First-principles data

Crystal & Space group & Method & Energy separation of the spin-split valence bands [meV] & Valence-band spin-splitting constant [eV Å] & Conduction-electron spin splitting [meV] & Spin-splitting parameter α of the conduction band [eV Å] \\
\hline
RhPoCl & C2/m, no. 12 & r²SCAN + spin-orbit coupling & 0.00 & 0.00 & 0.00 & 0.00 \\